| compound | symmetry | case | functional | result |
|---|---|---|---|---|
| Na₈Al₄Ta₃NbO₂₀ | No. 11 | - | r²SCAN | mass density 4.81 g/cc; energy relative to competing phases 22 meV atom⁻¹; cohesive energy (E_coh) 5.88 eV atom⁻¹ |
| MgScCo₄B₄ | No. 123 | neutral Co_B defect (site 2 of 2), 40-atom simulation cell, with respect to the elemental phases | r²SCAN+rVV10 | energy of formation 2.72 eV |
| InTa₂Se₄ | No. 44 | - | r²SCAN+rVV10 | C44 11.3 GPa; C55 50.0 GPa; C66 11.9 GPa |
| Ti2NiP5 | Pnma | (100) surface, ending in P over P | r²SCAN | directionally averaged tensile surface stress 1.0 N/m |